Computed values

PBEsol, harmonic run on skutterudite LaOs4P12, element: La finished: ratio of upper to lower edge frequency of the lowest phonon band gap (PBEsol, 1 if no gap) = 1.26, E_ZPE from PBEsol phonons = 52.3 meV/atom, vibrational entropy at 298 K (PBEsol) = 377 J/(mol K), La-projected mean phonon frequency from PBEsol = 92 1/cm, mean force constant of La (PBEsol) = 78 N/m, La RMS thermal displacement per Cartesian direction at 0 K from PBEsol = 0.0373 angstrom
PBEsol+DMFT at 600 K with a fixed double counting run on cubic TiH2, double counting: fixed, kelvin: 600 finished: magnetic-ion character at the poorer band edge in DMFT, set to 0 if gapless or if a wide band determines the gap = 0.0 %, electronic heat capacity coefficient by DMFT = 6.3 mJ/(mol K²) [experiment: TiH2 (phase not stated): Sommerfeld coefficient 4.5 mJ/(mol K²)]
GGA-PBEsol run on EuGe2-type SrGe2 finished: lowest zone-center optical phonon frequency (negative if imaginary) = 120.4 1/cm, Cp(300 K) = 73.08 J/(mol K), third-law entropy at 298.15 K = 115.98 J/(mol K)
PBEsol+DMFT at 600 K with a fixed double counting run on tetragonal NiSe (space group P4/nmm, No. 129), double counting: fixed, kelvin: 600 finished: magnetic-ion character at the poorer band edge in DMFT, set to 0 if gapless or if a wide band determines the gap = 0.0 %, electronic heat capacity coefficient by DMFT = 7.8 mJ/(mol K²)